{"formula": "a-Si0.3333O0.6667", "case": "chlorine interstitial defect, site-averaged", "xc": "hybrid DFT (HSE06)", "remark": "this method missed its lab check; a learned potential made the glass; HSE06 spreads holes too much in silica; only 1 of 6 sites gave a value", "vertical (Franck–Condon) 0 → +1 transition level above the VBM [eV]": -0.53, "vertical transition level (0 → +1), depth below the conduction band minimum [eV]": 8.01}
{"formula": "CuMnTeS", "sg": "R3m", "xc": "DFT (r2SCAN)", "F_vib including zero-point energy at 50 K [meV atom⁻¹]": 29, "F_vib including zero-point energy at 100 K [meV atom⁻¹]": 23, "F_vib including zero-point energy at 200 K [meV atom⁻¹]": 1, "F_vib including zero-point energy at 298 K [meV atom⁻¹]": -33, "F_vib including zero-point energy at 600 K [meV atom⁻¹]": -178, "F_vib including zero-point energy at 1000 K [meV atom⁻¹]": -430}
{"formula": "YPdF5", "sg": "P-1", "xc": "hybrid DFT (HSE06)", "high-frequency dielectric constant": 2.28, "refr. index": 1.51, "optical birefringence": 0.133, "sub-gap reflectivity R": 0.041, "electronic polarizability [Å³ per formula unit]": 8.24}
{"formula": "Cs2Ba2OTe2", "sg": "I4/mmm", "xc": "DFT (r2SCAN)", "volume [Å³/atom]": 40.6}
{"formula": "LiTaRuGe", "sg": "F-43m", "xc": "DFT (r2SCAN)", "ΔHf [eV atom⁻¹]": -0.46}
{"formula": "Mg2ZnGa8", "sg": "P4/mmm", "xc": "DFT (r2SCAN)", "bandwidth of hyperbolic dispersion [eV]": 0.00, "mean ε2 over 800–2500 nm (interband only, no Drude term)": 82}
{"formula": "MoCo2Ir", "sg": "Cmcm", "xc": "DFT (r2SCAN)", "stiffness matrix element C44 [GPa]": 114, "stiffness matrix element C55 [GPa]": 118, "stiffness matrix element C66 [GPa]": 156}
{"formula": "Ca2CdWO6", "sg": "R3", "xc": "r2SCAN+D3(BJ)", "electron effective mass [m_0]": 1.29}
{"formula": "selenium dioxide (SeO2)", "sg": "P42/mbc", "xc": "r2SCAN+D3(BJ)", "frequency of the lowest Γ-point optical mode (negative values denote imaginary frequencies) [cm-1]": 47.65}
{"formula": "PdIr5S8", "sg": "F-43m", "xc": "DFT (r2SCAN)", "small-sphere absorption in water over the 400–700 nm range [μm²/μm³]": 11, "small-sphere absorption in water over the 700–1350 nm range [μm²/μm³]": 12}
{"formula": "BaO2(001) (I4/mmm) with a SrNb6O16(010) (Amm2) overlayer", "xc": "r2SCAN+rVV10", "interfacial work of separation [J/m2]": 0.974, "shortest interatomic distance across the interface [Å]": 2.11, "interface dipole Δ [eV]": 1.52}
{"formula": "Zr4Zn2O", "sg": "C2/m", "xc": "DFT (r2SCAN)", "percent expansion of the a axis for 1% volume expansion": 0.35, "relative change in lattice constant b (%) for a volume expansion of 1%": 0.30, "percentage change in lattice constant c for a volume change of 1%": 0.35}
{"formula": "tantalum disulfide (TaS2)", "case": "isolated sheet", "xc": "hybrid DFT (HSE06)", "DOS within ~0.4 eV of EF [states/eV per atom]": 0.388}
{"formula": "V2W5", "sg": "C2/m", "xc": "DFT (r2SCAN)", "imaginary part of the dielectric constant due to interband transitions at 0.5 eV": 41, "imaginary part of the dielectric constant due to interband transitions at 0.75 eV": 36, "imaginary part of the dielectric constant due to interband transitions at 1 eV": 35, "imaginary part of the dielectric constant due to interband transitions at 1.25 eV": 35, "imaginary part of the dielectric constant due to interband transitions at 1.5 eV": 30, "imaginary part of the dielectric constant due to interband transitions at 2 eV": 23}
{"formula": "SrY2Sn9", "sg": "P4/mmm", "xc": "DFT (r2SCAN)", "average Sr Bader charge [e]": 1.29, "average Y Bader charge [e]": 1.57, "average Sn Bader charge [e]": -0.49}
{"formula": "TiV2O7", "sg": "Pa-3", "case": "(100) surface", "xc": "DFT (r2SCAN)", "surface ionization potential [eV]": 8.82}
{"formula": "Tl3Sc2UTe6", "sg": "C2/m", "xc": "r2SCAN+rVV10", "6s-projected electron count per Tl site in the occupied bands": 1.9, "Tl 6s-band center vs. VBM (occupied states) [eV]": -5.51, "6p-projected electron count per Tl site in the occupied bands": 1.1, "3d-projected electron count per Sc site in the occupied bands": 1.7, "Sc 3d-band center vs. VBM (occupied states) [eV]": -2.63, "6d-projected electron count per U site in the occupied bands": 2.1}
{"formula": "BaSrAg2S2F2", "sg": "P4mm", "xc": "r2SCAN with spin–orbit coupling", "thermopower of the undoped material at 900 K assuming DOS-proportional scattering [uV/K]": -953}
{"formula": "Pd4BBi", "sg": "C2/c", "xc": "DFT (r2SCAN)", "6p-projected electron count per Bi site in the occupied bands": 3.0, "mean energy of the filled bismuth 6p states measured from the Fermi level [eV]": -3.94}
{"formula": "Nb3Se4(10-10) (P63/m) on an Ag2BaSnSe4(001) (I222) substrate", "xc": "r2SCAN+rVV10 with HSE06 band edges", "remark": "this method failed a lab check: a barrier's change between two metals on one substrate", "ΦBn [eV]": 0.76, "ΦBp [eV]": 0.11}
{"formula": "CrPt", "sg": "C2/m", "xc": "DFT (r2SCAN)", "volume [Å³/atom]": 14.8}
{"formula": "L12 NbRu3", "case": "+1% strain applied along the [001] axis", "xc": "SCAN+rVV10", "volume [Å³/atom]": 14.4}
{"formula": "I-42m Cu2CdGeSe4(001) on P-4m2 Ga2AsP(100) [zincblende (110)]", "xc": "r2SCAN+rVV10 with HSE06 band edges", "VBO (Cu2CdGeSe4 relative to Ga2AsP) [eV]": 0.43, "CBO (Cu2CdGeSe4 relative to Ga2AsP) [eV]": -0.50}
{"formula": "SrYbCd2Bi4", "sg": "I4mm", "xc": "r2SCAN+rVV10", "electric field gradient (EFG) Vzz at strontium nuclei [×10²¹ V/m²]": 1.35, "quadrupole asymmetry parameter for strontium": 0.00, "magnitude of CQ(Sr) [MHz]": 9.92, "Sr NQR frequency ν_NQR (highest line) [MHz]": 1.65, "electric field gradient (EFG) Vzz at cadmium nuclei [×10²¹ V/m²]": -2.39, "quadrupole asymmetry parameter for cadmium": 0.13}
{"formula": "pyrochlore bismuth platinate", "case": "zirconium at the bismuth position, equilibrated with the crystal's decomposition phases", "xc": "r2SCAN with HSE06 band edges", "remark": "further charges may be stable", "formation energy E_f of the defect with charge +1 for a Fermi level at the top of the valence band [eV]": -0.22}
{"formula": "Ba2CaWN4", "sg": "Fddd", "xc": "DFT (r2SCAN)", "square root of the a-axis mean-square displacement of Ba at 298 K [Å]": 0.101, "√⟨u_b²⟩ of Ba at 298 K [Å]": 0.090, "√⟨u_c²⟩ of Ba at 298 K [Å]": 0.114, "square root of the a-axis mean-square displacement of Ca at 298 K [Å]": 0.105, "√⟨u_b²⟩ of Ca at 298 K [Å]": 0.092, "√⟨u_c²⟩ of Ca at 298 K [Å]": 0.079}
{"formula": "Fe5O7F3", "sg": "Pmn21", "xc": "r2SCAN+U", "avg. Bader vol. (Fe) [Å^3]": 7.4, "avg. Bader vol. (O) [Å^3]": 12.4, "avg. Bader vol. (F) [Å^3]": 11.8}
{"formula": "Hf2Rh5AlB2", "sg": "P4/mbm", "xc": "DFT (r2SCAN)", "imaginary part of the dielectric constant due to interband transitions at 0.5 eV": 25, "imaginary part of the dielectric constant due to interband transitions at 0.75 eV": 25, "imaginary part of the dielectric constant due to interband transitions at 1 eV": 22, "imaginary part of the dielectric constant due to interband transitions at 1.25 eV": 19, "imaginary part of the dielectric constant due to interband transitions at 1.5 eV": 21, "imaginary part of the dielectric constant due to interband transitions at 2 eV": 18}
{"formula": "Zr3O2", "sg": "R-3c", "xc": "DFT (r2SCAN)", "modulus of rigidity (G) [GPa]": 109, "Young's modulus E [GPa]": 274, "negative ratio of transverse to axial strain": 0.26, "density ρ [g/cc]": 7.06, "K [GPa]": 189, "universal elastic anisotropy index": 0.27}
{"formula": "YMnSb3", "sg": "Pbcm", "xc": "DFT (r2SCAN)", "NN Mn–Sb separation [Å]": 2.72, "minimum Sb–Sb interatomic distance [Å]": 3.04, "NN Y–Sb separation [Å]": 3.22}
{"formula": "gallium(III) sulfide (Ga2S3)", "sg": "Cm", "xc": "DFT (r2SCAN)", "remark": "signs depend on the cell's orientation", "nonlinear optical coefficient d33 [pm/V]": -10.1, "nonlinear optical coefficient d12 [pm/V]": 7.79, "nonlinear optical coefficient d13 [pm/V]": -7.41, "nonlinear optical coefficient d31 [pm/V]": 4.68, "nonlinear optical coefficient d32 [pm/V]": 3.62, "nonlinear optical coefficient d11 [pm/V]": 1.18}
{"formula": "indium gallium zinc oxide (ZnInGaO4)", "sg": "R3m", "case": "silicon at the gallium position", "xc": "r2SCAN with HSE06 band edges", "remark": "further charges may be stable", "trap depth Ec − Et (0/+) [eV]": 0.03}